Formula  Space group  Case  Theory  Remark  Result  experimental value
fcc rhenium  -  -  SevenNet-l3i5 (machine-learned potential)  -  isotropic aggregate V_P 4.931 km s⁻¹; polycrystalline shear wave velocity 2.176 km s⁻¹; Debye temperature (elastic) 295.8 K  Re (P63/mmc): longitudinal speed of sound 5.36 km/s (298 K), transverse speed of sound 2.89 km/s (ultrasonic), Debye temperature 430 K (low-temperature value)
cubic PTO  -  4 GPa  HSE06  -  theoretical smallest valence-to-conduction band gap at the same k-point 2.695 eV  -
ScAlNAs  P3m1, no. 156  -  PW91  -  conduction-band effective mass 0.90 m_0  -
NaNbN₂  R3̄m, no. 166  -  PBEsol  doubtful  hole effective mass m_h* harmonically averaged over directions 0.313 m_0  -
IrCuAl₂  P4/mmm, no. 123  -  r²SCAN  -  lowest optical-branch frequency at the BZ center (negative for an imaginary mode) 123.6 cm⁻¹; phonon contribution to the basal-plane electrical resistivity at room temperature 11.28 uOhm cm; phonon-limited resistivity along the c axis at room temperature 9.434 uOhm cm; electron mean free path (EMFP) at room temperature 18.97 nm  -
Th₂GeO₂  I4/mmm, no. 139  -  r²SCAN  -  D_calc 9.80 g/cm3; cohesion energy 7.07 eV per atom; electronic density of states at the Fermi level N(E_F) 0.091 per eV per atom  -
cubic perovskite BaNbO₃  -  -  isotropic Eliashberg theory in r2SCAN  -  superconducting critical temperature T_c from the isotropic Eliashberg equations 0.0 K  -
GdZnAlGe₂  P3m1, no. 156  -  r²SCAN  -  D_calc 6.33 g/cm3; energy above the convex hull of competing phases -34 meV atom⁻¹; cohesion energy 3.87 eV per atom; electronic density of states at the Fermi level N(E_F) 0.13 per eV per atom  -